Computed values

According to r²SCAN+U+rVV10, CrHgKCl6 in P-31c has a principal component of the electric field gradient at the chlorine site of -11.1 ×10²¹ V/m², a Cl-site field-gradient asymmetry parameter of 0.80, a magnitude of CQ(Cl) of 21.9 MHz and a position of the highest-frequency peak in the chlorine NQR spectrum of 12.0 MHz.

At the r²SCAN+SOC level, Bi2Sr6AsP in P2_1/c shows a SOC-induced valence-band spin splitting of 0.00 meV, a valence-band spin-splitting coefficient α of 0.00 eV Å, a conduction-band spin splitting of 0.00 meV and a spin-splitting parameter α of the conduction band of 0.00 eV Å.